r²SCAN gives orthorhombic Sc₆Cu₅Ag in Cmmm a formation energy of -0.26 eV per atom.
r2SCAN with HSE06 band edges gives an interstitial H atom in monoclinic Ca₂Ge₃O₈ in C2/m (at the chemical potential limit most favorable to the defect) (remark: further charges may be stable) a formation energy in the +1 charge state with the Fermi level at the valence band maximum of -2.11 eV and a formation energy in the -1 charge state with the Fermi level at the valence band maximum of 6.42 eV.
r²SCAN predicts that HfIr2Si2 in P4/nmm has a Hf 5d PDOS per atom integrated over occupied states of 2.9, a mean energy of the filled hafnium 5d states measured from the Fermi level of -2.69 eV, an Ir 5d PDOS per atom integrated over occupied states of 8.1, a mean energy of the filled iridium 5d states measured from the Fermi level of -3.78 eV, a Si 3p PDOS per atom integrated over occupied states of 2.8 and a mean energy of the filled silicon 3p states measured from the Fermi level of -4.69 eV.
GGA-PBEsol gives orthorhombic CoVO₃ in Cmcm (remark: doubtful) a magnetic moment of 0.40 μB/atom.